Computed values

1. SrCaLi (P4/nmm): PET-MAD-S 1.6 (machine-learned potential) heat of formation 0.05 eV/atom
2. ordered Hg0.5Cd0.5S (Pna21): r²SCAN+rVV10 heat of formation -0.49 eV/atom
3. Bi9VO16 (P4/n): r²SCAN heat of formation -1.48 eV/atom
4. ordered In0.75Al0.25P0.75As0.25 (Cm): PET-OMat-S+D3(BJ) (machine-learned potential) heat of formation -0.26 eV/atom
5. scandium(III) telluride (Sc2Te3) (C2/c): r²SCAN heat of formation -1.42 eV/atom
6. Sr2In6Cd (P-3m1): WC heat of formation -0.38 eV/atom
7. NbMn6Ge6 (P6/mmm): r²SCAN heat of formation -0.19 eV/atom
8. TiIrCdAl (F-43m): PBEsol heat of formation -0.45 eV/atom
9. BaYNiO4 (Pmmm): r²SCAN+U heat of formation -2.63 eV/atom
10. TlBa2MnCl8 (P-1): r²SCAN+U+rVV10 heat of formation -2.05 eV/atom
11. SbO2F (Pnna): r²SCAN heat of formation -1.60 eV/atom
12. ordered Pt2Al2.5In0.5 (Cm): PBEsol heat of formation -0.89 eV/atom
13. NaSrTbCl6 (P-31c): r²SCAN+rVV10 heat of formation -2.63 eV/atom
14. HfTiAsSb (P3m1), P3m1 order with 38% unlike pairs: PBEsol heat of formation -0.78 eV/atom
15. Ta2CoRhGe2 (Pm): r²SCAN heat of formation -0.53 eV/atom
16. CoMnV4O12 (P1): r²SCAN+U heat of formation -2.23 eV/atom
17. C4H4O4 (Pc): r²SCAN+rVV10 heat of formation -0.70 eV/atom
18. aluminum arsenite (AlAsO3) (Pnma): HSE06 heat of formation -1.91 eV/atom
19. BaBi2O6 (P-31m): SCAN (remark: doubtful: it includes the strain energy of another functional's geometry) heat of formation -1.45 eV/atom
20. Pb2F2ClBr (P4mm): PBEsol heat of formation -1.78 eV/atom
21. LaRuSn2 (Cmcm): r²SCAN heat of formation -0.58 eV/atom
22. RhPtSb6 (C2/m): r²SCAN+rVV10 heat of formation -0.36 eV/atom
23. BaInGa3 (I-4m2): AM05 heat of formation -0.43 eV/atom
24. LaYW2C3 (Cm): r²SCAN heat of formation -0.30 eV/atom